{"compound": "monoclinic Ba4GaO", "space_group": "P21/m", "method": "r2SCAN", "E_form [eV atom⁻¹]": -1.06}
{"compound": "triclinic nickel ultraphosphate (NiP4O11)", "space_group": "P-1", "method": "HSE06", "computed minimum direct band gap [eV]": 5.87}